Within r²SCAN+rVV10, PtB2S4O16 [P-1] is found to have a mean Bader charge (Pt) of 1.08 e, a mean Bader charge (B) of 2.46 e, a mean Bader charge (S) of 4.04 e and a mean Bader charge (O) of -1.39 e.

Nb2PdAu [P4/mmm] was studied in DFT-r2SCAN, where its mean Bader charge (Nb) equals 0.93 e, its mean Bader charge (Pd) equals -0.74 e and its mean Bader charge (Au) equals -1.12 e.

Within DFT-r2SCAN, K2YNb5O15 [Cmmm] is found to have a mean Bader charge (K) of 0.88 e, a mean Bader charge (Y) of 2.29 e, a mean Bader charge (Nb) of 2.91 e and a mean Bader charge (O) of -1.24 e.

Within DFT-r2SCAN, Gd2FeCoSi2 [P-4m2] is found to have a mean Bader charge (Gd) of 1.33 e, a mean Bader charge (Fe) of -0.37 e, a mean Bader charge (Co) of -0.54 e and a mean Bader charge (Si) of -0.88 e.

Within r²SCAN+rVV10, Cu2HgI3Br [Cm] is found to have a mean Bader charge (Cu) of 0.43 e, a mean Bader charge (Hg) of 0.46 e, a mean Bader charge (I) of -0.27 e and a mean Bader charge (Br) of -0.49 e.

Cu4AuZn8 [I4/mmm] was studied in DFT-r2SCAN, where its mean Bader charge (Cu) equals -0.22 e, its mean Bader charge (Au) equals -0.45 e and its mean Bader charge (Zn) equals 0.17 e.

Within DFT-r2SCAN, K4As2O7 [C2/c] is found to have a mean Bader charge (K) of 0.87 e, a mean Bader charge (As) of 2.75 e and a mean Bader charge (O) of -1.28 e.

Lu5Pd2Sb [I4/mcm] was studied in DFT-r2SCAN, where its mean Bader charge (Lu) equals 1.32 e, its mean Bader charge (Pd) equals -2.16 e and its mean Bader charge (Sb) equals -2.17 e.

Within DFT-r2SCAN, Mn3FeN4 [I-42m] is found to have a mean Bader charge (Mn) of 1.47 e, a mean Bader charge (Fe) of 1.28 e and a mean Bader charge (N) of -1.42 e.

Hf6CO [P-31c] was studied in DFT-r2SCAN, where its mean Bader charge (Hf) equals 0.65 e, its mean Bader charge (C) equals -2.39 e and its mean Bader charge (O) equals -1.53 e.

Within DFT-r2SCAN, LaSc4S6 [Cmcm] is found to have a mean Bader charge (La) of 1.86 e, a mean Bader charge (Sc) of 1.71 e and a mean Bader charge (S) of -1.45 e.

Within r²SCAN+U+rVV10, Cr3TeI7 [P3m1] is found to have a mean Bader charge (Cr) of 1.18 e, a mean Bader charge (Te) of -0.43 e and a mean Bader charge (I) of -0.44 e.

Within DFT-r2SCAN, K2CdGe2O6 [C2221] is found to have a mean Bader charge (K) of 0.87 e, a mean Bader charge (Cd) of 1.27 e, a mean Bader charge (Ge) of 2.42 e and a mean Bader charge (O) of -1.31 e.

TiRuB [Pbam] was studied in DFT-r2SCAN, where its mean Bader charge (Ti) equals 1.54 e, its mean Bader charge (Ru) equals -0.76 e and its mean Bader charge (B) equals -0.78 e.

Eu2H3Br [P-3m1] was studied in DFT-r2SCAN, where its mean Bader charge (Eu) equals 1.43 e, its mean Bader charge (H) equals -0.69 e and its mean Bader charge (Br) equals -0.81 e.

PdAu7 [Fm-3m] was studied in DFT-r2SCAN, where its mean Bader charge (Pd) equals 0.07 e and its mean Bader charge (Au) equals -0.01 e.

Ac2ZnCoO6 [R-3] was studied in r²SCAN+U, where its mean Bader charge (Zn) equals 1.41 e, its mean Bader charge (Co) equals 1.65 e, its mean Bader charge (Ac) equals 2.29 e and its mean Bader charge (O) equals -1.27 e.

Ca2Au3Zn5 [P-4m2] was studied in DFT-r2SCAN, where its mean Bader charge (Ca) equals 1.44 e, its mean Bader charge (Au) equals -0.81 e and its mean Bader charge (Zn) equals -0.09 e.

Within r²SCAN+rVV10, KH2F4 [P-1] is found to have a mean Bader charge (K) of 0.92 e, a mean Bader charge (H) of 0.75 e and a mean Bader charge (F) of -0.60 e.

Within DFT-r2SCAN, Li2MgUS4 [P2/m] is found to have a mean Bader charge (Li) of 0.91 e, a mean Bader charge (Mg) of 1.71 e, a mean Bader charge (U) of 2.09 e and a mean Bader charge (S) of -1.40 e.

Within DFT-r2SCAN, NbIr3 [Pm-3m] is found to have a mean Bader charge (Nb) of 1.68 e and a mean Bader charge (Ir) of -0.56 e.

Within r²SCAN+rVV10, Ca4As3 [Pbam] is found to have a mean Bader charge (Ca) of 1.39 e and a mean Bader charge (As) of -1.86 e.

Within DFT-r2SCAN, FeRuRh6 [P4/mmm] is found to have a mean Bader charge (Fe) of 0.76 e, a mean Bader charge (Ru) of 0.24 e and a mean Bader charge (Rh) of -0.17 e.

Y4TeSeS2 [P2/m] was studied in DFT-r2SCAN, where its mean Bader charge (Y) equals 1.68 e, its mean Bader charge (Te) equals -1.45 e, its mean Bader charge (Se) equals -1.53 e and its mean Bader charge (S) equals -1.86 e.